Crystal; Symmetry; Method; Result
Ni2GaAs; P21/c, no. 14; r²SCAN; "ε″ (interband, 3 eV) 15; ε″ (interband, 5 eV) 12"
Ca6AuZn5; Cmmm, no. 65; r²SCAN; "ε″ (interband, 0.5 eV) 54; ε″ (interband, 0.75 eV) 18; ε″ (interband, 1 eV) 8.9; ε″ (interband, 1.25 eV) 5.8; ε″ (interband, 1.5 eV) 4.5; ε″ (interband, 2 eV) 4.7"
CaAu2Al2; I4/mmm, no. 139; r²SCAN; "ε″ (interband, 3 eV) 7.4; ε″ (interband, 5 eV) 5.3"
Sn2SbTe; I41/amd, no. 141; r2SCAN+rVV10; "ε″ (interband, 3 eV) 10; ε″ (interband, 5 eV) 2.6"
RuPdPt2; P4/mmm, no. 123; r²SCAN; "ε″ (interband, 3 eV) 14; ε″ (interband, 5 eV) 4.7"
Sc4Ni2RhGa; R-3m, no. 166; r²SCAN; "ε″ (interband, 3 eV) 11; ε″ (interband, 5 eV) 10"
YZr2Co2; I4/mmm; r²SCAN; "ε″ (interband, 0.5 eV) 44; ε″ (interband, 0.75 eV) 34; ε″ (interband, 1 eV) 28; ε″ (interband, 1.25 eV) 25; ε″ (interband, 1.5 eV) 22; ε″ (interband, 2 eV) 22"
La6SnSe3S2; C2/m, no. 12; r2SCAN+rVV10; "ε″ (interband, 3 eV) 4.4; ε″ (interband, 5 eV) 6.9"
Sr2RhIrGe2; Ibam, no. 72; r2SCAN+rVV10; "ε″ (interband, 0.5 eV) 14; ε″ (interband, 0.75 eV) 19; ε″ (interband, 1 eV) 21; ε″ (interband, 1.25 eV) 13; ε″ (interband, 1.5 eV) 12; ε″ (interband, 2 eV) 15"
La4RuZn; C2/c, no. 15; r²SCAN; "ε″ (interband, 0.5 eV) 62; ε″ (interband, 0.75 eV) 46; ε″ (interband, 1 eV) 34; ε″ (interband, 1.25 eV) 26; ε″ (interband, 1.5 eV) 19; ε″ (interband, 2 eV) 18"
Rb2Hg7; P-3m1, no. 164; r²SCAN; "ε″ (interband, 3 eV) 15; ε″ (interband, 5 eV) 2.4"
ScMoB4; Immm, no. 71; r²SCAN; "ε″ (interband, 0.5 eV) 43; ε″ (interband, 0.75 eV) 26; ε″ (interband, 1 eV) 19; ε″ (interband, 1.25 eV) 15; ε″ (interband, 1.5 eV) 13; ε″ (interband, 2 eV) 18"
nickel disulphide; R-3m, no. 166; r2SCAN+rVV10; "ε″ (interband, 3 eV) 9.8; ε″ (interband, 5 eV) 4.6"
Cu3Sn4; C2/m, no. 12; r²SCAN; "ε″ (interband, 0.5 eV) 110; ε″ (interband, 0.75 eV) 84; ε″ (interband, 1 eV) 68; ε″ (interband, 1.25 eV) 55; ε″ (interband, 1.5 eV) 36; ε″ (interband, 2 eV) 23"
Sc7Ga3N2; Cmmm, no. 65; r²SCAN; "ε″ (interband, 3 eV) 15; ε″ (interband, 5 eV) 9.9"
Y3PtAu2; P4/mmm, no. 123; r²SCAN; "ε″ (interband, 3 eV) 6.2; ε″ (interband, 5 eV) 9.3"